| compound | symmetry | method | remark | result |
|---|---|---|---|---|
| AlO4P | I-4 | MACE-MPA-0 (machine-learned potential) | - | volume of the unit cell 196.6 Å³; number of atoms in the cell 12 |
| potassium zinc arsenide (KZnAs) | P63/mmc | r2SCAN meta-GGA | - | volume of the unit cell (Z = 2) 157.1 Å³ |
| Rh3Si2 | P-3m1 | DFT (PBEsol) | - | volume of the unit cell 68.35 Å³; number of formula units Z 1 |
| RuCo6Ni | Pm | PET-OMat-S (machine-learned potential) | - | volume of the unit cell (Z = 1) 90.25 Å³; volume per atom 11.28 Å³ |
| gallium indium sulfide (GaInS3) | Cmc21 | rVV10 | - | volume of the unit cell 462.3 Å³; number of formula units Z 4 |
| CdHg3STe4Zn | Cm | DFT (PBEsol) | - | volume of the unit cell 617.4 Å³; number of formula units Z 2 |
| cesium mercury bromide (Cs2HgBr) | Cmcm | r2SCAN meta-GGA | - | volume of the unit cell (16 atoms) 818.0 Å³ |
| Pd | Fm-3m | AM05 | - | volume of the unit cell (4 atoms) 57.87 Å³ |
| V-Ru-Ga compound VRu2Ga | P42/mmc | MS0 | - | volume of the unit cell (16 atoms) 213.2 Å³ |
| BrClFr2K2O | I4mm | HSE06 hybrid DFT | - | volume of the unit cell (Z = 2) 512.8 Å³ |
| calcium aluminum oxide (Ca2Al2O5) | Pbam | r2SCAN meta-GGA | - | volume of the unit cell (Z = 2) 195.7 Å³; volume per atom 10.87 Å³ |
| cesium mercury telluride (Cs2HgTe2) | I4/mmm | MACE-MPA-0 (machine-learned potential) | doubtful: it relaxed to a cell whose proportions differ from the given one's by over 8% | volume of the unit cell 610.7 Å³; number of formula units Z 2 |
| MgCdNi4Ga2 | Cmmm | DFT (PBEsol) | doubtful: it relaxed to a cell whose proportions differ from the given one's by over 8% | volume of the unit cell 205.1 Å³; number of formula units Z 2 |
| bismuth copper oxide (BiCu2O4) | C2/c | r²SCAN+U | - | volume of the unit cell 324.5 Å³; number of atoms in the cell 28 |
| lithium magnesium copper silicide (LiMgCuSi) | F-43m | DFT (PBE) | - | volume of the unit cell (Z = 4) 230.4 Å³ |
| AsPd2Se | P21/c | r2SCAN meta-GGA | - | volume of the unit cell (16 atoms) 290.7 Å³ |
| ruthenium niobium sulfide (RuNb3S6) | P6322 | DFT-LDA | - | volume of the unit cell (Z = 2) 326.4 Å³; volume per atom 16.32 Å³ |
| B3C2Y2 | Cmmm | r2SCAN meta-GGA | - | volume of the unit cell 169.4 Å³; number of atoms in the cell 14; volume per atom 12.10 Å³ |
| manganite (HMnO2) | - | PBE+U | - | volume of the unit cell (Z = 4) 139.9 Å³ |
| K6O2S | P-31m | DFT (PBEsol) | - | volume of the unit cell (9 atoms) 269.6 Å³; volume per atom 29.96 Å³ |
| Rh-Cu-In compound RhCu2In | I-4m2 | HISS | - | volume of the unit cell 114.4 Å³; number of formula units Z 2 |
| BiIn5Sb4 | R3m | DFT (PBE) | - | volume of the unit cell (hexagonal axes, 30 atoms) 1118 Å³; volume per atom 37.25 Å³ |
| Sr2InNbO6 | P21/c | revPBE | - | volume of the unit cell (20 atoms) 281.0 Å³ |
| chromium vanadium nitride (CrVN) | P4/nmm | r2SCAN meta-GGA | - | volume of the unit cell 59.70 Å³; number of atoms in the cell 6 |
| Cd4S2SeTe | P-4m2 | r²SCAN+D3(BJ)-ATM | - | volume of the unit cell 225.2 Å³; number of formula units Z 1 |
| In-Zn compound In3Zn | Pm-3m | TM | - | volume of the unit cell 88.48 Å³; number of formula units Z 1 |
| Sn4Ge2SeTe5 | P3m1 | DFT (PBEsol) | - | volume of the unit cell 343.0 Å³; number of atoms in the cell 12 |
| Pb3HfTi2O9 | Cm | r2SCAN meta-GGA | - | volume of the unit cell (30 atoms) 398.1 Å³; volume per atom 13.27 Å³ |
| lanthanum tantalum arsenide (LaTaAs2) | R-3m | MACE-MPA-0 (machine-learned potential) | - | volume of the unit cell (hexagonal axes, Z = 3) 270.7 Å³; volume per atom 22.56 Å³ |
| Li-Lu-Zn-Ag compound Li3Lu3Zn2Ag | P-62m | HSE06 hybrid DFT | - | volume of the unit cell (Z = 1) 189.8 Å³ |
| B2F8LiNa | P21/c | r²SCAN0 | - | volume of the unit cell (24 atoms) 272.6 Å³ |
| hafnium titanium molybdenum silicide (HfTiMo2Si8) | Pm | DFT (PBEsol) | - | volume of the unit cell 173.6 Å³; number of formula units Z 1; volume per atom 14.47 Å³ |